| Crystal | Symmetry | Theory | Mean Bader basin volume (V) [Å³] | Mean Bader basin volume (Cr) [Å³] | Mean Bader basin volume (Fe) [Å³] |
|---|---|---|---|---|---|
| V6CrFe | Cmmm | DFT-r2SCAN | 12.0 | 14.1 | 15.8 |